Simulation summary

When amorphous Ti85Zr15 oxide is calculated with r2SCAN+rVV10 (remark: a learned potential made the glass; this method failed its lab check; its conductivities tend to be low), the Allen-Feldman thermal conductivity at 100 K is 0.518 W/mK, the Allen-Feldman thermal conductivity at 150 K is 0.773 W/mK, the Allen-Feldman thermal conductivity at 200 K is 0.960 W/mK, the Allen-Feldman thermal conductivity at 250 K is 1.09 W/mK, the Allen-Feldman thermal conductivity at 400 K is 1.31 W/mK and the Allen-Feldman thermal conductivity at 500 K is 1.38 W/mK.

We ran r2SCAN+rVV10 on glassy CH (atomic ratio C:H = 53:47, mass density 1.947 g cm⁻³) (remark: a learned potential made the glass; the glass is under strong stress; this method failed its lab check; its conductivities tend to be low) and found that its Allen-Feldman thermal conductivity at 600 K is 1.53 W/mK.